Simulation summary

When LiAlGeSe4 (I-4, no. 82) is calculated with HSEsol, the unit cell volume (Z = 2) is 345.8 Å³.